[r²SCAN] Y4AuC2Sb (P-6m2): energy above hull = 111 meV/atom, cohesive energy = 5.42 eV/atom, states at Fermi level = 0.46 per eV per atom, unenhanced Sommerfeld coefficient = 8.72 mJ/(mol K²), density = 6.80 g/cm³, formation energy with spin-orbit coupling = -0.716 eV/atom
[r2SCAN+U] rhombohedral Co₃TeO₈ (No. 166): energy above hull = 140 meV/atom, states at Fermi level = 0.05 per eV per atom, unenhanced Sommerfeld coefficient = 1.3 mJ/(mol K²), density = 5.41 g/cm³, formation energy with spin-orbit coupling = -0.994 eV/atom